At the r²SCAN level, a MoTaC(100) slab (P4/nmm) (terminated by MoTaC over MoTaC) shows a Δz of surface Ta (positive away from the slab center) of -0.19 angstrom, a Δz of surface Mo (positive away from the slab center) of -0.01 angstrom and a Δz of surface C (positive away from the slab center) of -0.05 angstrom.